Calculated properties

We ran r²SCAN on NaAlSiTe4 in I-4 and found that its volume of the conventional unit cell (14 atoms) is 491.0 Å³.
We ran r²SCAN+rVV10 on Ni2NaF6 in P63/mcm and found that its volume of the conventional unit cell is 220.7 Å³ and its number of atoms in the cell is 18.
We ran LDA on RhSrKF6 in P312 and found that its volume of the conventional unit cell (9 atoms) is 139.6 Å³ and its volume per atom is 15.51 Å³.
We ran r²SCAN on NiCa2B in P-6m2 and found that its volume of the conventional unit cell (Z = 1) is 77.60 Å³.
We ran r²SCAN on Zn4AuTi in P6/mmm and found that its volume of the conventional unit cell (Z = 1) is 89.82 Å³ and its volume per atom is 14.97 Å³.
When calcium lanthanum sulphide in Pbam is calculated with r²SCAN, the volume of the conventional unit cell (Z = 2) is 362.7 Å³.
When Pt2Rh3V in Cmmm is calculated with r²SCAN, the volume of the conventional unit cell is 338.6 Å³ and the number of formula units Z is 4.
We ran r²SCAN on Cd3Ta in Pm-3m and found that its volume of the conventional unit cell (4 atoms) is 77.51 Å³.
When CoGdB4 in Pbam is calculated with PBE+U, the volume of the conventional unit cell (Z = 4) is 232.8 Å³.
When C15 Pd2Ca in Fd-3m is calculated with r²SCAN+rVV10, the volume of the conventional unit cell is 447.5 Å³ and the number of formula units Z is 8.
We ran PET-MAD-S 1.6 (machine-learned potential) on zinc-blende CdSe in F-43m and found that its volume of the conventional unit cell (8 atoms) is 230.9 Å³ and its volume per atom is 28.86 Å³.
We ran revTPSS on Sn3PbTe4 in Cmmm and found that its volume of the conventional unit cell (Z = 2) is 516.9 Å³.
We ran GGA-PBEsol on BiIn2Cu6Sb in P-6m2 and found that its volume of the conventional unit cell (Z = 1) is 175.7 Å³.
We ran PET-OMat-S+D3(BJ) (machine-learned potential) on Li2KCs3P2 in Pm and found that its volume of the conventional unit cell is 260.2 Å³ and its number of formula units Z is 1.
We ran r²SCAN on Sn2PtSr in Cmcm and found that its volume of the conventional unit cell is 420.5 Å³ and its number of atoms in the cell is 16.
When alpha-elemental bismuth is calculated with GGA-PBE, the volume of the conventional unit cell (hexagonal axes, 6 atoms) is 220.6 Å³.
When V3As2Se3 in P21/m is calculated with HSE06+D3, the volume of the conventional unit cell (32 atoms) is 591.4 Å³.
When Nb4TaTiN6 in P-6m2 is calculated with HSE, the volume of the conventional unit cell (Z = 1) is 123.3 Å³ and the volume per atom is 10.28 Å³.
When strontium orthogermanate in I4/mmm is calculated with MACE-MPA-0 (machine-learned potential), the volume of the conventional unit cell (14 atoms) is 188.3 Å³ and the volume per atom is 13.45 Å³.
When SnUIn2Cl8 in P-1 is calculated with r²SCAN+rVV10, the volume of the conventional unit cell (Z = 1) is 362.9 Å³ and the volume per atom is 30.24 Å³.
When Ce2O2Cl5 in Cmmm is calculated with SevenNet-l3i5 (machine-learned potential), the volume of the conventional unit cell (Z = 2) is 530.9 Å³.
We ran GGA-PBE on GaYN2 in Cm and found that its volume of the conventional unit cell (Z = 4) is 229.4 Å³.
We ran r²SCAN+D3(BJ)-ATM on Si2S3O in C2 and found that its volume of the conventional unit cell (12 atoms) is 241.4 Å³ and its volume per atom is 20.12 Å³.
When AlBN2 in Cm is calculated with LDA, the volume of the conventional unit cell is 70.49 Å³ and the number of atoms in the cell is 8.
When Hf2SrBaO6 in P4/mmm is calculated with GGA-PBEsol, the volume of the conventional unit cell is 140.5 Å³ and the number of atoms in the cell is 10.
When SrAuGa3 in I4mm is calculated with r²SCAN, the volume of the conventional unit cell (10 atoms) is 210.6 Å³.
We ran r²SCAN on Tl3TeO3F3 in R3m and found that its volume of the conventional unit cell (hexagonal axes, Z = 3) is 581.4 Å³.
When RhPt2 in P-3m1 is calculated with r²SCAN, the volume of the conventional unit cell (Z = 1) is 44.37 Å³ and the volume per atom is 14.79 Å³.
When ZnCdTe2 in R3m is calculated with r²SCAN+rVV10, the volume of the conventional unit cell (hexagonal axes) is 750.7 Å³ and the number of atoms in the cell is 24.
We ran SCAN on GeS in R3m and found that its volume of the conventional unit cell (hexagonal axes, 6 atoms) is 122.3 Å³.
We ran AM05 on zirconium mononitride in P63/mmc and found that its volume of the conventional unit cell is 48.99 Å³, its number of formula units Z is 2 and its volume per atom is 12.25 Å³.
We ran rev-vdW-DF2 on silicon monophosphide in P-3m1 and found that its volume of the conventional unit cell (4 atoms) is 82.17 Å³.